DFT results

- InScBr4 (#12): r²SCAN+rVV10 layer height h from lowest to highest nucleus 3.16 Å, bulk interlayer spacing 5.93 Å, distance of closest approach between atoms of different layers 3.67 Å